We ran r²SCAN+rVV10 on CdCl<sub>6</sub>Ir (C2) and found that its magnetic moment is 0.12 μ_B/atom.

When Ge<sub>2</sub>P<sub>6</sub>Sr<sub>5</sub> (Pbam) is calculated with DFT-HSE06, the calculated E<sub>g</sub> is 0.65 eV.

When Zn2(PO4)(OH) (Pnnm) is calculated with DFT-r2SCAN, the average Bader charge of Zn is 1.43 e, the average Bader charge of H is 0.59 e, the average Bader charge of P is 3.87 e and the average Bader charge of O is -1.46 e.

When Mn<sub>2</sub>PdTe<sub>6</sub> (P-31m) is calculated with r²SCAN+rVV10, the volume is 25.7 Å³ per atom.